## Ti2Ta2SeS [Imma]
LDA results
cell volume: 401.8 Å³
number of formula units Z: 4
volume per atom: 16.74 Å³

## Ta3Nb2Pt [Cmmm]
r2SCAN results
unit cell volume (12 atoms): 208.6 Å³
volume per atom: 17.38 Å³